Calculated properties

Task: estimate the r2SCAN with HSE06 band edges result for F-terminated diamond (001) contacted by V₂AlC (remark: this method failed its lab check).
Answer: n-type Schottky barrier 1.47 eV and p-type Schottky barrier 3.83 eV

Q: What does r2SCAN+rVV10 with HSE06 band edges give for the single-layer ZrSe₂/TaN (100) interface (remark: this method failed a lab check: a barrier's change between two contacts, against spectra)?
A: The n-type Schottky barrier is 0.23 eV and the p-type Schottky barrier is 0.812 eV.

Task: estimate the r2SCAN with HSE06 band edges result for K on ZnTe(001) (remark: this method failed a lab check: a barrier's change between two contacts on one III–V crystal; this method failed a lab check: a barrier's change between two nitrides or other such compounds on Si or Ge).
Answer: n-type Schottky barrier 1.33 eV and p-type Schottky barrier 0.629 eV

Task: estimate the r2SCAN+rVV10 with HSE06 band edges result for PtSn (10-11)/BaAl₂Te₄ (100) (remark: this method failed a lab check: a barrier's change between two metals on one substrate).
Answer: n-type Schottky barrier 0.67 eV and p-type Schottky barrier 1.34 eV

Q: What does r2SCAN+rVV10 with HSE06 band edges give for Cu (111)/rhombohedral Al₂O₃ (01-12), coincidence cell 3 (remark: this method failed a lab check: a barrier's change between two metals on one substrate)?
A: The n-type Schottky barrier is 3.99 eV and the p-type Schottky barrier is 4.21 eV.
Experimentally, Cu on Al2O3 (amorphous) has a Schottky barrier for electrons of 3.6 eV (ALD film on (100) Si, not crystallized, internal photoemission).

Q: What does r2SCAN+rVV10 with HSE06 band edges give for Sc₂C (01-11)/MnTe (10-10) (remark: this method failed a lab check: a barrier's change between two metals on one substrate)?
A: The n-type Schottky barrier is 0.290 eV and the p-type Schottky barrier is 0.775 eV.

Q: What does r2SCAN+rVV10 with HSE06 band edges give for Fm-3m TbAs(100) on Fd-3m Ge(100) (remark: this method failed a lab check: a barrier's change between two metals on one substrate; 4f levels left out)?
A: The n-type Schottky barrier is 0.643 eV and the p-type Schottky barrier is 0.0284 eV.

Q: What does r2SCAN+rVV10 with HSE06 band edges give for the interface between Ag (111) and corundum-type In₂O₃ (0001)?
A: The n-type Schottky barrier is 0.20 eV.
In experiments on Ag on In2O3, the Schottky barrier for electrons is 0.22 eV (single crystal, melt-grown, cleaved in ultrahigh vacuum).

Q: What does r2SCAN+rVV10 with HSE06 band edges give for NiSb (10-10)/Sb₂S₃ (101) (remark: this method failed a lab check: a barrier's change between two metals on one substrate)?
A: The n-type Schottky barrier is 0.44 eV and the p-type Schottky barrier is 1.34 eV.

Task: estimate the r2SCAN with HSE06 band edges result for SiGe (110) contacted by Gd (remark: 4f levels left out).
Answer: n-type Schottky barrier 0.547 eV and p-type Schottky barrier 0.487 eV

Q: What does r2SCAN with HSE06 band edges give for ZnO (10-10) contacted by VPt (remark: this method failed its lab check)?
A: The n-type Schottky barrier is -0.06 eV and the p-type Schottky barrier is 2.56 eV.

Task: estimate the r2SCAN+rVV10 with HSE06 band edges result for monolayer GeS on VTe2 (remark: this method failed a lab check: a barrier's change between two contacts, against spectra).
Answer: n-type Schottky barrier 1.653 eV and p-type Schottky barrier 0.747 eV

Task: estimate the r2SCAN+rVV10 with HSE06 band edges result for monolayer MoSi2N4 on Zn(10-10) (remark: this method failed a lab check: a barrier's change between two contacts, against spectra).
Answer: n-type Schottky barrier 0.605 eV and p-type Schottky barrier 1.77 eV

Task: estimate the r2SCAN+rVV10 with HSE06 band edges result for P-6m2 MoP(10-10) on Ia-3 In2O3(100) (remark: this method failed a lab check: a barrier's change between two metals on one substrate).
Answer: n-type Schottky barrier -0.07 eV and p-type Schottky barrier 2.67 eV

Task: estimate the r2SCAN+rVV10 with HSE06 band edges result for LiPb (11-20)/NaF (100), coincidence cell 2 (remark: this method failed a lab check: a barrier's change between two metals on one substrate).
Answer: n-type Schottky barrier 2.04 eV and p-type Schottky barrier 6.80 eV

Q: What does r2SCAN+rVV10 with HSE06 band edges give for Fm-3m Pd(111) on R-3m Ca2PI(10-14), fit 4 (remark: this method failed a lab check: a barrier's change between two metals on one substrate)?
A: The n-type Schottky barrier is 0.968 eV and the p-type Schottky barrier is 1.36 eV.

Q: What does r2SCAN+rVV10 with HSE06 band edges give for V(110) on Y2SiO5(−111) (X2 oxyorthosilicate structure)?
A: The n-type Schottky barrier is 1.54 eV.

Q: What does r2SCAN+rVV10 with HSE06 band edges give for TiSi (001)/Bi₂O₃ (11-1) (remark: this method failed a lab check: a barrier's change between two metals on one substrate)?
A: The n-type Schottky barrier is 1.07 eV and the p-type Schottky barrier is 1.99 eV.

Q: What does r2SCAN with HSE06 band edges give for Zr5Te4 on 6H-SiC(000-1) (remark: this method failed its lab check)?
A: The n-type Schottky barrier is 1.06 eV and the p-type Schottky barrier is 1.85 eV.

Q: What does r2SCAN+rVV10 with HSE06 band edges give for P4132 Ta3Al2C(100) on Aea2 Si2CN4(100) (remark: this method failed a lab check: a barrier's change between two metals on one substrate)?
A: The n-type Schottky barrier is 2.77 eV and the p-type Schottky barrier is 3.00 eV.

Task: estimate the r2SCAN with HSE06 band edges result for O-terminated diamond (111) contacted by ScIr₂ (remark: this method failed its lab check).
Answer: n-type Schottky barrier 4.23 eV and p-type Schottky barrier 1.06 eV

Task: estimate the r2SCAN with HSE06 band edges result for Si (001) contacted by ReSi, with segregated Sb (remark: this method failed its lab check).
Answer: n-type Schottky barrier 0.47 eV and p-type Schottky barrier 0.65 eV

Task: estimate the r2SCAN+rVV10 with HSE06 band edges result for AgMg(110) on AlF3(11−20) (rhombohedral trifluoride structure).
Answer: n-type Schottky barrier 2.30 eV

Task: estimate the r2SCAN with HSE06 band edges result for Mo3Si on O-terminated diamond(001) (remark: this method failed its lab check).
Answer: n-type Schottky barrier 2.94 eV and p-type Schottky barrier 2.35 eV

Q: What does r2SCAN with HSE06 band edges give for InAlP₂ (110) contacted by TaAl₃ (remark: this method failed its lab check)?
A: The n-type Schottky barrier is 0.82 eV and the p-type Schottky barrier is 1.42 eV.

Task: estimate the r2SCAN+rVV10 with HSE06 band edges result for the single-layer SnSe₂/Pd (111) interface (remark: this method failed a lab check: a barrier's change between two contacts, against spectra).
Answer: n-type Schottky barrier 0.179 eV and p-type Schottky barrier 1.256 eV

Q: What does r2SCAN+rVV10 with HSE06 band edges give for monolayer Sb2Te3 on AuIn2(111) (remark: this method failed a lab check: a barrier's change between two contacts, against spectra)?
A: The n-type Schottky barrier is -0.210 eV and the p-type Schottky barrier is 0.944 eV.

Q: What does r2SCAN+rVV10 with HSE06 band edges give for MoB (001)/SrS (100), coincidence cell 2 (remark: this method failed a lab check: a barrier's change between two metals on one substrate)?
A: The n-type Schottky barrier is 1.28 eV and the p-type Schottky barrier is 2.14 eV.

Task: estimate the r2SCAN+rVV10 with HSE06 band edges result for Ru (0001)/KBr (100) (remark: this method failed a lab check: a barrier's change between two metals on one substrate).
Answer: n-type Schottky barrier 1.81 eV and p-type Schottky barrier 3.71 eV

Task: estimate the r2SCAN+rVV10 with HSE06 band edges result for the single-layer TiS₃/TiN (110) interface (remark: the sheet didn't stay whole; this method failed a lab check: a barrier's change between two contacts, against spectra).
Answer: n-type Schottky barrier 0.200 eV and p-type Schottky barrier 0.915 eV

Task: estimate the r2SCAN with HSE06 band edges result for AlGaAs₂ (001) contacted by Mo₃Si (remark: this method failed a lab check: a barrier's change between two contacts on one III–V crystal; this method failed a lab check: a barrier's change between two nitrides or other such compounds on Si or Ge).
Answer: n-type Schottky barrier 0.85 eV and p-type Schottky barrier 0.89 eV

Q: What does r2SCAN with HSE06 band edges give for HfSi on InP(001) (remark: this method failed a lab check: a barrier's change between two contacts on one III–V crystal; this method failed a lab check: a barrier's change between two nitrides or other such compounds on Si or Ge)?
A: The n-type Schottky barrier is 0.138 eV and the p-type Schottky barrier is 1.20 eV.